hexagonal Mo1 N2 Zr1 (P6_3/mmc), temperature: 300, grain: 20 by r2SCAN+rVV10 => relative weight of four-phonon processes in the scattering of heat-conducting phonons at 300 K (r2SCAN Boltzmann transport) 5.2 %, phonon mean free path at 50% cumulative lattice thermal conductivity at 300 K (BTE, r2SCAN) 36.4 nm